Calculated properties

Compound & Symmetry & Method & Result \\
\hline
monoclinic Sc2Hf2C3 (scandium hafnium carbide) & C2/m & DFT (r2SCAN) & mean Bader basin volume (Sc) 11.2 Å³; mean Bader basin volume (Hf) 15.8 Å³; mean Bader basin volume (C) 16.0 Å³ \\
tetragonal Ba-Ag-Au compound Ba5AgAu2 & I4/mcm & DFT (r2SCAN) & mean Bader basin volume (Ba) 36.3 Å³; mean Bader basin volume (Ag) 53.8 Å³; mean Bader basin volume (Au) 40.6 Å³ \\